Calculations on GaSCl (space group Pbca) with HSE06+D3 (remark: relaxed again to a c axis 15% shorter than its try's) yield a highest Γ-point phonon frequency without LO–TO splitting (HSE06) of 439 cm⁻¹, a strongest IR line intensity normalized to the sum of all IR intensities, calculated with HSE06 of 34 %, a band strength A of the most intense infrared absorption with the HSE06 hybrid functional of 216 km/mol per formula unit, a ΣI_IR/V (all modes, HSE06) of 9.20 km/mol per Å³ and a position of the strongest IR peak (HSE06) of 332 cm⁻¹.